Simulation summary

triclinic Li7Mo12S16 (space group P1) by r2SCAN -> cell volume V (Z = 1) 589.8 Å³
monoclinic AgZnAlSe3 (space group Cm) by LDA -> cell volume V (12 atoms) 275.7 Å³, volume per atom 22.97 Å³
monoclinic Ga2Al2NAsP2 (space group Cm) by MACE-MPA-0 (machine-learned potential) -> cell volume V 588.2 Å³, number of formula units Z 4
AgInF4 (space group I41/amd) by r2SCAN -> cell volume V 314.4 Å³, number of formula units Z 4
orthorhombic Li8O2BrCl3 (space group Amm2) by PBEsol+D3 -> cell volume V 370.7 Å³, number of formula units Z 2
rhombohedral NiPtF6 (space group R-3) by AM05 -> cell volume V (hexagonal axes, 24 atoms) 293.2 Å³
monoclinic NO2 (space group P2_1/m) by r²SCAN+D4 -> cell volume V 159.7 Å³, number of atoms in the cell 12, volume per atom 13.31 Å³
orthorhombic SnSeTe (space group Pnma) by PBEsol -> cell volume V (Z = 4) 375.0 Å³
orthorhombic Sr2CoSe4 (space group Pnma) by r2SCAN -> cell volume V 727.2 Å³, number of formula units Z 4, volume per atom 25.97 Å³
cubic Hf2RuAu (space group Fm-3m) by r2SCAN -> cell volume V 291.0 Å³, number of atoms in the cell 16
rhombohedral HgBe4S2Te3 (space group R3m) by r2SCAN -> cell volume V (hexagonal axes) 643.4 Å³, number of atoms in the cell 30
monoclinic Se2S (space group P2_1/c) by r2SCAN -> cell volume V 364.4 Å³, number of atoms in the cell 12
triclinic C13H15NO5S (space group P-1) by r²SCAN+rVV10 -> cell volume V (70 atoms) 644.7 Å³
orthorhombic Sn3Ge5C2 (space group Imm2) by PBE -> cell volume V 438.2 Å³, number of formula units Z 2, volume per atom 21.91 Å³
rhombohedral In4AlPSb4 (space group R3m) by r2SCAN -> cell volume V (hexagonal axes) 961.7 Å³, number of formula units Z 3
fluorite-type NiSi2 by r2SCAN -> cell volume V 156.0 Å³, number of formula units Z 4
trigonal InGaAs2 (space group P3m1) by LDA -> cell volume V 99.59 Å³, number of formula units Z 1
cubic FeCo7 (space group Fm-3m) by r2SCAN -> cell volume V 350.7 Å³, number of atoms in the cell 32
monoclinic AuAs4 (space group P2_1/c) by r2SCAN -> cell volume V 225.9 Å³, number of formula units Z 2
hexagonal SnGe (space group P6_3mc) by SevenNet-l3i5 (machine-learned potential) -> cell volume V 116.6 Å³, number of formula units Z 2, volume per atom 29.15 Å³
rhombohedral Pb4As2S5Te2 (space group R-3m) by LDA -> cell volume V (hexagonal axes, Z = 3) 970.8 Å³
orthorhombic Ca2SnO4 (space group Pbam) by r2SCAN -> cell volume V 182.3 Å³, number of atoms in the cell 14
GaP by PBE -> cell volume V (8 atoms) 166.7 Å³
hexagonal ZnO (space group P6_3mc) by MACE-MPA-0 (machine-learned potential) -> cell volume V 198.8 Å³, number of formula units Z 8